First-principles data

crystal & space group & functional & result \\
\hline
Sr₆FeC₂N₇ & P2₁2₁2, No. 18 & r2SCAN & mh* along c 0.91 m_e \\
In₂CrWO₈ (indium chromium tungsten oxide) & Cmmm, No. 65 & r²SCAN+U & m*h,a 2.2 m_e; mh* along c 2.5 m_e; effective hole mass parallel to b 3.4 m_e \\
KFeBP2O8(OH) & P21/c & r²SCAN+U & m*h (17° off [101]) 5.0 m_e; effective hole mass parallel to b 15 m_e; m*h (19° off [101̄]) 23 m_e \\
Cr₂Na₂SiS₆ & C2/m, No. 12 & r2SCAN & effective hole mass parallel to b 1.2 m_e; m*h,a 1.8 m_e; mh* (⊥ ab plane) 49 m_e \\
SrYAgBr6 & P-31c & r²SCAN+rVV10 & hole effective mass mh* in the (001) plane 7.2 m_e; mh* along c 10 m_e \\
NaAuI₄O₁₂ & P2₁/c, No. 14 & r2SCAN & m*h (3° off [101̄]) 6.2 m_e; effective hole mass parallel to b 6.5 m_e; m*h (11° off [101]) 13 m_e \\
body-centered orthorhombic BeH₂ & - & r2SCAN & m*h,a 1.1 m_e; effective hole mass parallel to b 1.2 m_e; mh* along c 1.6 m_e \\
NaLiTa₂Se₄ (sodium lithium tantalum selenide) & P3̄m1, No. 164 & r2SCAN & hole effective mass mh* in the (001) plane 0.75 m_e; mh* along c 0.59 m_e \\
MgNaRbP₂O₇ & Cmc2₁, No. 36 & r2SCAN & m*h,a 1.3 m_e \\
double perovskite PtZnLa₂O₆ & - & r2SCAN & effective hole mass parallel to b 2.0 m_e; hole eff. mass (15° from a) 2.1 m_e; mh at 15° to the (001) plane normal 2.6 m_e \\
Cs₃Zn₂PaO₆ (cesium zinc protactinium oxide) & P3̄m1, No. 164 & r2SCAN & hole effective mass mh* in the (001) plane 1.5 m_e; mh* along c 7.2 m_e \\
BaCaZnTe₃ (barium calcium zinc telluride) & Cmcm, No. 63 & r²SCAN+rVV10 & m*h,a 0.35 m_e; effective hole mass parallel to b 0.79 m_e; mh* along c 1.1 m_e \\